Calculated properties

Ag4Ca2SrBa in R-3m by r2SCAN meta-GGA → orbital-resolved DOS at E_F for Ba 5d (eV⁻¹ per Ba atom) 1.54, orbital-resolved DOS at E_F for Sr 4d (eV⁻¹ per Sr atom) 1.10, orbital-resolved DOS at E_F for Ca 3d (eV⁻¹ per Ca atom) 0.65, orbital-resolved DOS at E_F for Ag 4d (eV⁻¹ per Ag atom) 0.035
Bi2Sr3O8 in R-3m by PBE0 → calculated VBM–CBM gap 3.60 eV